La4N2Te2S [C2/m], evaluated at temperature T = 300 K; r2SCAN+rVV10; a-axis lattice thermal conductivity: 2.8 W m-1 K-1; b-axis lattice thermal conductivity: 5.5 W m-1 K-1; lattice thermal conductivity along the c axis: 2.3 W m-1 K-1